Simulation summary

Compound	Space group	Method	Result
Nb2PtAl3	Cmmm, orthorhombic	r²SCAN+SOC	unit cell volume (Z = 2) 190.5 Å³
Zr6Cr3NiIr2	Cmmm, orthorhombic	SevenNet-0 (machine-learned potential)	unit cell volume (Z = 2) 412.2 Å³; volume per atom 17.18 Å³
BiAsSe3	R3m, rhombohedral	r²SCAN+rVV10	unit cell volume (hexagonal axes, 15 atoms) 390.2 Å³; volume per atom 26.01 Å³
Cd6Hg2MgZnTe10	Pm, monoclinic	PBE	unit cell volume (20 atoms) 709.6 Å³